Au2Bi (space group P63/mmc)
functional: SevenNet-0 (machine-learned potential)
conventional cell volume: 135.3 Å³
number of formula units Z: 2